Calculated properties

[r2SCAN+U shifted to the HSE06 gap] USrLiBr₆ (#163): static index of refraction (electronic only) = 1.81, high-frequency dielectric constant ε∞ = 3.29, refractive index at 589 nm = 1.86, zero-frequency electronic birefringence Δn(0) = 0.017, birefringence at 589 nm = 0.018, Abbe number (νd) = 21
[GGA-PBEsol] BeRbCl₃ (#36), +1.6% axial strain in the [001] direction: frequency of the lowest Γ-point optical mode (negative values denote imaginary frequencies) = 34.38 cm⁻¹, average electronic part of the relative permittivity = 2.552, n∞ (orientational average) = 1.597
[r²SCAN] Pt₅Sr₂Si₃ (#72): Drude plasma energy ħΩ_p = 3.23 eV, √⟨v_F²⟩ = 4.64 ×10⁵ m/s, electrical resistivity times electron MFP = 23.5 ×10⁻¹⁶ Ω m², minimum plasma frequency = 2.06 eV, maximum Drude plasma frequency = 4.38 eV, ρλ product along the best axis = 13.7 ×10⁻¹⁶ Ω m²
[HSE] TaSrO₂N (#40): calculated minimum direct band gap = 2.20 eV, calculated band-gap energy (incl. SOC) = 2.04 eV, calculated minimum vertical band gap in the presence of SOC = 2.09 eV; vs measured: TaSrO2N (I4/mcm): band gap 2.1 eV, optical gap 2.1 eV (powder, diffuse reflectance onset)
[r²SCAN] Ir₄BiS₈ (#12): per-atom electron population of the occupied S(3p) states = 4.4, centre of gravity of the occupied S 3p states with respect to the Fermi energy = -4.65 eV
[PBE+U] Mn₄EuB₄ (#86): enthalpy of formation = -0.29 eV/atom
[r²SCAN] Ag₇Te₂S₂ (#12): average Bader charge of Ag = 0.28 e, average Bader charge of Te = -0.30 e, average Bader charge of S = -0.68 e
[PET-MAD-S 1.6+D3(BJ) (machine-learned potential)] In3Ga2Al2As7 (I-4m2): C44 = 44.11 GPa, Poisson's ratio from the Hill-averaged bulk and shear moduli = 0.277, empirical Vickers hardness estimate = 5.053 GPa, longitudinal sound speed in the polycrystalline material = 4.618 km/s, vt (polycrystal) = 2.565 km/s, Debye temperature from elastic constants = 291.8 K
[r²SCAN] Sc3ZnC (Imma): Sc 3d partial density of states at the Fermi level per eV per Sc atom = 1.10, Zn 3d partial density of states at the Fermi level per eV per Zn atom = 0.014, C 2p partial density of states at the Fermi level per eV per C atom = 0.14
[GGA-PBEsol] MgZn4SeTe4 (Imm2), -2.4% uniaxial strain along [001]: frequency of the lowest Γ-point optical mode (negative values denote imaginary frequencies) = 35.66 cm⁻¹
[HSE06 + SOC] BaLaGaO4 (P212121), holes: absolute Seebeck coefficient S(T = 300 K) at doping level N = 1e+18 cm⁻³ = 641 μV K⁻¹, absolute Seebeck coefficient S(T = 300 K) at doping level N = 1e+19 cm⁻³ = 444 μV K⁻¹, absolute Seebeck coefficient S(T = 300 K) at doping level N = 1e+20 cm⁻³ = 259 μV K⁻¹, absolute Seebeck coefficient S(T = 300 K) at doping level N = 1e+21 cm⁻³ = 119 μV K⁻¹
[r2SCAN+rVV10] Y₃La₄CaSe₈ (#166): mean atomic volume = 26.0 Å³/atom